Compound & Symmetry & Case & Method & Result \\
\hline
MnSO$_{3}$ (manganese(II) sulfite) & R$\bar{3}$, no. 148 & at a temperature of 600 K & r²SCAN+U & κ$_{lat}$ 1.5 W/m-K; lattice contribution to thermal conductivity in the isotopically pure limit 1.5 W/m-K; lattice thermal conductivity at a grain size of 100 nm 1.4 W/m-K; phonon thermal diffusivity 0.52 mm²/s; constant-volume heat capacity 2.88 MJ/(m³ K); mode-heat-capacity-weighted average anharmonic linewidth as a percentage of frequency 6.4 \\
V-phase Sc$_{2}$AlSi$_{2}$(100) slab & - & - & r²SCAN+rVV10 & γ$_{surf}$ 1.58 J m⁻² \\
SrZrO$_{3}$ (strontium zirconium oxide) & Imma, no. 74 & - & DFT-r2SCAN & theoretical smallest valence-to-conduction band separation at the same k-point 4.27 eV \\
SrFe$_{3}$Si$_{2}$ & P6$_{3}$/mmc, no. 194 & - & DFT-r2SCAN & d ln M/d ln V 1.05; bulk modulus under hydrostatic loading 85.0 GPa \\
Sc$_{2}$AuZn & P4/mmm, no. 123 & - & DFT-r2SCAN & imaginary dielectric function ε$_{2}$ (interband only) at 0.5 eV 115; imaginary dielectric function ε$_{2}$ (interband only) at 0.75 eV 52; imaginary dielectric function ε$_{2}$ (interband only) at 1 eV 22; imaginary dielectric function ε$_{2}$ (interband only) at 1.25 eV 14; imaginary dielectric function ε$_{2}$ (interband only) at 1.5 eV 13; imaginary dielectric function ε$_{2}$ (interband only) at 2 eV 11 \\
LiSrTeI & R$\bar{3}$m, no. 166 & - & DFT-HSE06 & theoretical E$_{g}$ 3.55 eV \\
ScAgCu$_{4}$ & F$\bar{4}$3m, no. 216 & - & LDA+U & theoretical E$_{g}$ 0.00 eV \\
rutile GeO2 & P42/mnm & at 600 K & DFT-r2SCAN & percentage ratio of third-order to harmonic forces under classical thermal sampling 15; percentage of the inverse lifetime of heat-carrying phonons due to four-phonon collisions 5; tunnelling contribution as a percentage of thermal conductivity 2 \\
Y$_{2}$FeIr$_{4}$B$_{4}$ & Fmmm, no. 69 & - & DFT-r2SCAN & imaginary dielectric function ε$_{2}$ (interband only) at 3 eV 14; imaginary dielectric function ε$_{2}$ (interband only) at 5 eV 8.8 \\
MnPtCu$_{2}$ & P4/mmm, no. 123 & - & DFT-r2SCAN & bandgap calculated with spin–orbit coupling (SOC) 0.00 eV \\
Cu$_{5}$NiS$_{4}$ & Pmmn, no. 59 & - & DFT-r2SCAN & plasma energy 2.27 eV; rms band velocity at the Fermi level 2.76 ×10⁵ m/s; resistivity–mean free path product (ρλ) 28.5 ×10⁻¹⁶ Ω m²; ω$_{p}$,min 1.87 eV; max. plasma freq. 2.48 eV; resistivity scaling figure of merit ρλ for the best axis 24.0 ×10⁻¹⁶ Ω m² \\
La$_{2}$TaNb$_{3}$Co$_{4}$ & C222, no. 21 & - & DFT-PBEsol & Debye temperature from elastic wave velocities 300.1 K \\